DFT results

Task: estimate the DFT (r2SCAN) result for Ir3HoB2 in P6/mmm.
Answer: volume of the unit cell 79.68 Å³ and number of formula units Z 1

Task: estimate the SevenNet-l3i5 (machine-learned potential) result for TaBaNO2 in P4/mmm.
Answer: unit cell volume 70.90 Å³ and number of formula units Z 1

Q: What does rVV10 give for VTiS4 in P-3m1?
A: The cell volume is 112.0 Å³ and the number of formula units Z is 1.

Q: What does SevenNet-l3i5+D3(BJ) (machine-learned potential) give for Al2InScN4 in Pm?
A: The volume of the conventional unit cell (8 atoms) is 99.26 Å³.

Q: What does r²SCAN+D3(BJ)-ATM give for KRb3Po2 in P-4m2?
A: The conventional cell volume (6 atoms) is 316.1 Å³ and the volume per atom is 52.68 Å³.

Task: estimate the DFT (r2SCAN) result for BePd6Th2 in Fm-3m.
Answer: cell volume V (36 atoms) 638.6 Å³

Q: What does DFT (r2SCAN) give for NaLiCO3 in C2/m?
A: The volume of the unit cell (24 atoms) is 251.7 Å³ and the volume per atom is 10.49 Å³.

Q: What does DFT (LDA) give for Ga2S2Te in I41md?
A: The volume of the conventional unit cell (20 atoms) is 484.1 Å³ and the volume per atom is 24.20 Å³.

Q: What does DFT (r2SCAN) give for Ti5TaSb2 in P-4m2?
A: The cell volume is 143.2 Å³ and the number of atoms in the cell is 8.

Q: What does SevenNet-0 (machine-learned potential) give for NbAlPb2O6 in Fm-3m?
A: The unit cell volume (40 atoms) is 501.1 Å³.

Task: estimate the vdW-DF2 result for Ta3C2Si in P63/mmc.
Answer: unit cell volume 164.0 Å³ and number of formula units Z 2

Task: estimate the HSE06+D3 result for wurtzite mercury(II) telluride.
Answer: unit cell volume 133.9 Å³ and number of formula units Z 2